According to r2SCAN+rVV10, barium zinc antimonide (BaZn2Sb2) (Pnma, orthorhombic) has an average frequency weighted by the Ba partial VDOS of 73 1/cm, an average frequency weighted by the Zn partial VDOS of 128 1/cm and an average frequency weighted by the Sb partial VDOS of 112 1/cm.
According to r2SCAN + SOC, calcium zinc phosphide (Ca2ZnP2) (Cmc21, orthorhombic) has a σa/τ (undoped, 600 K) of 3.1e-05 ×10¹⁸ per Ω m s, a σa/τ (undoped, 900 K) of 0.0041 ×10¹⁸ per Ω m s, a b-axis electrical conductivity per relaxation time σ/τ of the undoped material at 600 K of 6.9e-06 ×10¹⁸ per Ω m s, a b-axis electrical conductivity per relaxation time σ/τ of the undoped material at 900 K of 0.00094 ×10¹⁸ per Ω m s, a σcc/τ at zero doping and T = 600 K of 6.4e-06 ×10¹⁸ per Ω m s and a σcc/τ at zero doping and T = 900 K of 0.00099 ×10¹⁸ per Ω m s.
At the r²SCAN level, TiNi15Sn4 intermetallic (P4/mmm, tetragonal) shows an electron occupation of the 3d subshell per titanium atom of 2.9, a mean energy of the filled titanium 3d states measured from the Fermi level of -2.63 eV, an electron occupation of the 3d subshell per nickel atom of 8.9, a mean energy of the filled nickel 3d states measured from the Fermi level of -1.81 eV, an electron occupation of the 5s subshell per tin atom of 1.5 and a mean energy of the filled tin 5s states measured from the Fermi level of -8.55 eV.
At the r²SCAN level, MnAu5 intermetallic (Pmmn, orthorhombic) ((100) biaxial strain, ε = +1.2%) shows a D(E) averaged from about 0.4 eV below to about 0.4 eV above EF of 0.307 states/eV per atom, a DOS spin polarization near EF of -17.69 % and a largest single-site spin moment (m_max) of 4.222 Bohr magnetons.
According to r²SCAN, Al3RhSc2YSi2 (Amm2, orthorhombic) has a ρλ figure of merit along the worst transport axis of 32.7 ×10⁻¹⁶ Ω m².
At the PET-OMat-S (machine-learned potential) level, RuPd3 (Pm-3m) shows an aggregate compressional wave velocity VP of 4.887 km s⁻¹, a polycrystalline transverse sound velocity of 2.543 km s⁻¹ and an elastic Debye temperature θD of 344.5 K.
At the r²SCAN level, Au7Sn intermetallic (C2/m, monoclinic) shows a CIE L* of 87, a colour parameter a* of 1, a CIELAB b* of 12 and a chroma (C*ab) of 12.
According to r²SCAN, Na2Fe2OSe2 (I4/mmm) has an electron effective mass in the ab plane of 3.6 m₀ and a c-axis electron effective mass of 11 m₀.
At the r²SCAN level, ZrPdAuPb intermetallic (F-43m, cubic) (remark: doubtful: the cell is unstable against strain in DFT) shows a c11 of 113.4 GPa, a c12 of 130.1 GPa and a c44 of 39.92 GPa.
According to HSE06, a substitutional Al impurity at the Zn site (Al_{Zn}) in SnZn2SiP4 (I-4, tetragonal) (Wyckoff position 2a (0, 0, 0)) has a donor level (1+/0) above Ev of 1.91 eV and a donor level (1+/0) below Ec of 0.04 eV.
At the r²SCAN level, PrNiZn intermetallic (P-62m, hexagonal) shows a wavelength of the reflectance dip of 640 nm and a dip reflectivity R_dip of 53 %.
At the HSE06 level, Ag3At2Cl (Imm2, orthorhombic) shows a computed Eg of 1.21 eV.
At the PBEsol level, Sc4Ru intermetallic (I4/m, tetragonal) shows a volume of 20.8 Å3/atom.
At the r2SCAN with HSE06 band edges level, a Pd antisite on the Ba site (Pd_{Ba}) in barium dysprosium palladium oxide (BaDy2PdO5) (P4/mbm, tetragonal) (in the growth limit that most favours this defect) shows a formation energy in the +2 charge state with the Fermi level at the valence band maximum of 2.12 eV, a formation energy in the +1 charge state with the Fermi level at the valence band maximum of 2.08 eV, a formation energy in the -1 charge state with the Fermi level at the valence band maximum of 4.09 eV and a formation energy in the -2 charge state with the Fermi level at the valence band maximum of 6.79 eV.
At the r²SCAN level, Fe11Ge5 (P4/mmm) shows a magnetic moment of 1.80 μ_B/atom.
According to r2SCAN+rVV10, La4GeP2S (P2/m) has a La 5d PDOS at EF (states/eV/La atom) of 0.14, a La 4f PDOS at EF (states/eV/La atom) of 0.025, a Ge 4s PDOS at EF (states/eV/Ge atom) of 0.001, a Ge 4p PDOS at EF (states/eV/Ge atom) of 0.33, a P 3p PDOS at EF (states/eV/P atom) of 0.065 and a S 3p PDOS at EF (states/eV/S atom) of 0.010.
According to r²SCAN, copper zinc germanide (Cu12Zn3Ge) (P4/mmm, tetragonal) has a formation energy per atom of -0.05 eV atom⁻¹.
At the r2SCAN+rVV10 level, cesium indium chloride (Cs2In3Cl5) (C2/m, monoclinic) shows a volume of 33.4 Å3/atom.
At the r2SCAN with the coupling to phonons level, zirconium titanium nitride (ZrTi3N4) (Cmmm, orthorhombic) shows a γ (r2SCAN, with SOC correction if any) of 14.02 mJ/(mol K²).
According to PBEsol, strontium zinc cadmium fluoride (SrZnCdF6) (P312, trigonal) ((0001) biaxial strain, ε = +2%) has a minimum optical phonon frequency ω_min at the Γ point (imaginary modes negative) of 62.77 1/cm, a ⟨ε∞⟩ of 2.356, a mean long-wavelength refractive index of 1.535 and an extraordinary minus ordinary refractive index of -0.057.
At the PBEsol level, Ir2Sn intermetallic (Pnma, orthorhombic) shows a D(E) averaged from about 0.4 eV below to about 0.4 eV above EF of 0.552 states/eV per atom.
According to r2SCAN+rVV10, non-crystalline 34.2Ga2O3–38.9SiO2–26.8WO3 (mol%) (remark: a learned potential made the glass; this method failed its lab check; its conductivities tend to be low) has an Allen–Feldman thermal conductivity κAF at T = 600 K of 0.598 W/m·K.
According to r²SCAN, Cd2SrBaO2S2 (P3m1, trigonal) has a formation energy per atom of -1.91 eV atom⁻¹.
According to r²SCAN, lanthanum gold gallium germanide (La2Au4GaGe3) (P-4m2, tetragonal) has a plasma frequency ωp of 4.63 eV, a Fermi velocity vF (rms) of 6.67 ×10⁵ m/s, a resistivity–mean free path product (ρλ) of 16.6 ×10⁻¹⁶ Ω m², a ħω_p,min of 3.70 eV, a maximum plasma frequency of 5.03 eV and a ρλ product along the best axis of 14.3 ×10⁻¹⁶ Ω m².